{"formula": "orthorhombic GeAsSe (001) covered by scheelite ZrGeO4 (001)", "xc": "r²SCAN+rVV10", "work of separation [J/m²]": 0.49, "shortest distance across [Å]": 2.99, "interface dipole [eV]": 0.74}
{"formula": "monoclinic As2Te3 (001) covered by zircon-type CaCrO4 (100)", "xc": "r²SCAN+rVV10", "work of separation [J/m²]": 0.27, "shortest distance across [Å]": 2.83, "interface dipole [eV]": 0.53}
{"formula": "α-GaGeTe (0001) covered by cubic SrPd2 (111)", "xc": "r²SCAN+rVV10", "remark": "this method failed a lab check: work of separation", "work of separation [J/m²]": 0.99}
{"formula": "orthorhombic Sr3P4 (110) covered by tetragonal Ga2Te5 (121)", "xc": "r²SCAN+rVV10", "work of separation [J/m²]": 0.80, "shortest distance across [Å]": 2.37, "interface dipole [eV]": 1.67}
{"formula": "rhombohedral Al2O3 (0001) covered by hexagonal Re (0001)", "xc": "r²SCAN+rVV10", "remark": "this method failed a lab check: work of separation", "work of separation [J/m²]": 2.28}
{"formula": "Fddd TiSi2(111) on I-42m Zr3GeO8(103)", "xc": "r²SCAN+rVV10", "remark": "this method failed a lab check: work of separation", "work of separation [J/m²]": 1.78}
{"formula": "Zr-ended ZrB2 (0001) with a Mg (0001) overlayer", "xc": "r²SCAN+rVV10", "work of separation [J/m²]": 2.48, "work of adhesion (at most twice the metal's surface energy) [J/m²]": 1.33, "contact angle [degrees]": 0, "spacing [Å]": 2.75}
{"formula": "hexagonal CdS (11-20) covered by fcc Ni (110)", "xc": "r²SCAN+rVV10", "remark": "this method failed a lab check: work of separation", "work of separation [J/m²]": 1.96}
{"formula": "cubic GaN (110) covered by hexagonal BeO (11-20)", "xc": "r²SCAN+rVV10", "work of separation [J/m²]": 0.69, "shortest distance across [Å]": 1.64, "interface dipole [eV]": 0.30}
{"formula": "tetragonal SnO2 (100) covered by orthorhombic Ag2SO4 (111), coincidence cell 2", "xc": "r²SCAN+rVV10", "work of separation [J/m²]": 0.930, "shortest distance across [Å]": 2.04, "interface dipole [eV]": -1.47}
{"formula": "layered hexagonal MgMoN2 (10-10) covered by hexagonal Ti (10-11), coincidence cell 2", "xc": "r²SCAN+rVV10", "remark": "this method failed a lab check: work of separation", "work of separation [J/m²]": 3.86}
{"formula": "hexagonal Sc2O2S (0001) covered by cubic Ge (111)", "xc": "r²SCAN+rVV10", "work of separation [J/m²]": 0.69, "shortest distance across [Å]": 1.98, "interface dipole [eV]": 0.77}